Computed values

Crystal	Space group	Method	Result	measured
B3 beryllium selenide	-	GLLB-SC	theoretical bandgap energy 4.15 eV	band gap = 4.2 eV
ZnIn2Se4	I-4	LDA	E$_{f}$ -0.55 eV atom⁻¹	-